Calculated properties

We ran r²SCAN+U on Tl2CuMnCl6 [Cmcm] and found that its net moment is 0.40 μB per atom.
We ran G0W0 from r²SCAN on RbCd(NO2)3 [R3] and found that its least direct gap by G0W0 from r2SCAN is 5.68 eV and its excess of the least direct gap over the band gap by G0W0 from r2SCAN is 0.00 eV.
Experiment gives Sr2MnWO6 (Fm-3m) a density of 6.59 g/cm³ (cubic, (NH4)3FeF6 type, calculated from lattice constant). When cubic double perovskite Sr2MnWO6 is calculated with r²SCAN+U, the density is 6.48 g/cm³ and the energy above competing phases is 28 meV/atom.
When Ba2MgH6 [P-3m1] is calculated with r2SCAN, the density is 3.99 g/cm³, the energy above competing phases is -23 meV/atom and the cohesive energy is 2.77 eV/atom.
When NbFeSb (niobium iron antimonide) [F-43m] (at 12 GPa) is calculated with PBEsol, the volume is 16.1 Å³ per atom.
We ran r²SCAN+rVV10 on K3ReO2(CN)4 [P-1] and found that its static permittivity is 4.9.
When RbBiF4 [R-3m] (temperature: 300) is calculated with self-consistent phonons (a learned potential corrected by r²SCAN, on DFT's structure as the potential relaxed it when warm), the lowest static frequency in the superlattice at 300 K by SCPH in a potential corrected to r2SCAN is 17 cm⁻¹, the static frequency of the softest mode that doubles the cell at 300 K by SCPH in a potential corrected to r2SCAN is 22 cm⁻¹, the static frequency of the lowest optical mode at Γ at 300 K by SCPH in a potential corrected to r2SCAN is 25 cm⁻¹, the static frequency of the lowest optical mode at Γ, if it's polar, at 300 K by SCPH in a potential corrected to r2SCAN is 25 cm⁻¹, the anharmonicity σ at 300 K by SCPH as relaxed by a learned potential corrected to r2SCAN is 0.4 and the volume at 300 K by SCPH in a potential corrected to r2SCAN is 18.77 Å³ per atom.
We ran PET-OMat-S (machine-learned potential) on a 2D sheet of CuAlAsI (both in-plane lattice constants changed by +4.8%) and found that its energy relative to the unstrained cell is 26.35 meV/atom and its mean in-plane stress, positive in tension is 2.262 N/m.